Formula & Symmetry & Functional & Remark & Result \\
\hline
Ti5Ga & Cmmm & MACE-MPA-0 (machine-learned potential) & - & unit cell volume (Z = 2) 200.3 Å³ \\
orthorhombic Rb$_2$CsSeF & Pna2$_1$, no. 33 & r2SCAN & - & unit cell volume 677.8 Å³; number of atoms in the cell 20 \\
MgCd3Sn2O8 & Pm & r2SCAN+D3(BJ)-ATM & - & unit cell volume (14 atoms) 169.7 Å³ \\
rhombohedral C$_{37}$H$_{18}$Cl$_{12}$O$_6$P$_2$ & R3, no. 146 & r2SCAN+rVV10 & - & unit cell volume (hexagonal axes, 225 atoms) 2990 Å³ \\
triclinic disilver dimolybdate & P$\bar{1}$, no. 2 & r2SCAN+D3 & - & unit cell volume 286.2 Å³; number of formula units Z 2 \\
triclinic GaSm$_7$Cs$_8$Ge$_8$Se$_{32}$ & P1, no. 1 & HSEsol & - & unit cell volume (56 atoms) 1734 Å³ \\
monoclinic Sr$_3$Ba$_3$S$_2$Se$_4$ & C2, no. 5 & SCAN+rVV10 & - & unit cell volume (Z = 2) 772.0 Å³; volume per atom 32.17 Å³ \\
trigonal La$_4$O$_5$Se & P$\bar{3}$m1, no. 164 & PBE & - & unit cell volume (10 atoms) 186.7 Å³ \\
tetragonal CuZnAu$_6$ & P4/mmm, no. 123 & PBEsol & - & unit cell volume 127.7 Å³; number of formula units Z 1 \\
tetragonal AlNi$_8$ & I4/mmm, no. 139 & HISS & doubtful & unit cell volume (Z = 2) 206.1 Å³ \\
tetragonal Al$_2$CuNiIr$_2$Ti$_2$ & P$\bar{4}$m2, no. 115 & LDA & - & unit cell volume (Z = 1) 106.1 Å³ \\
HfTaNbC3 & P4mm & HSE06 & - & unit cell volume (12 atoms) 137.6 Å³ \\
Cd3Mg2Se2Te3 & R3m & r2SCAN+D3(BJ) & - & unit cell volume (hexagonal axes) 940.7 Å³; number of formula units Z 3; volume per atom 31.36 Å³ \\
rhombohedral Ni$_2$CoFe & R$\bar{3}$m, no. 166 & PBEsol & - & unit cell volume (hexagonal axes, 12 atoms) 126.8 Å³ \\
MgCd2SSe2 & Cmc21 & PET-OMat-S (machine-learned potential) & - & unit cell volume (Z = 4) 660.1 Å³ \\
PdNiTe2Se2 & P2/m & LDA & - & unit cell volume (Z = 1) 120.5 Å³; volume per atom 20.08 Å³ \\
triclinic PtTeSeS$_3$ & P1, no. 1 & r2SCAN+D3(BJ) & - & unit cell volume 136.5 Å³; number of atoms in the cell 6 \\
Cu3ScIn2O6 & C2/m & r2SCAN & - & unit cell volume (24 atoms) 323.7 Å³ \\
trigonal In$_2$PAs & P3m1, no. 156 & r2SCAN+SOC & - & unit cell volume (12 atoms) 324.8 Å³; volume per atom 27.07 Å³ \\
PbS2 & P42/mnm & LDA & - & unit cell volume 156.6 Å³; number of formula units Z 2 \\
C6H5IN2O2 & P-1 & r2SCAN+rVV10 & - & unit cell volume (32 atoms) 362.2 Å³ \\
orthorhombic Pd$_2$MgCa$_2$ & Immm, no. 71 & r2SCAN & - & unit cell volume 226.4 Å³; number of formula units Z 2; volume per atom 22.64 Å³ \\
trigonal NaCsPH & P3m1, no. 156 & PBEsol & - & unit cell volume (Z = 1) 105.0 Å³ \\
triclinic Hf$_7$CaO$_{15}$ & P$\bar{1}$, no. 2 & r2SCAN & - & unit cell volume (46 atoms) 542.8 Å³ \\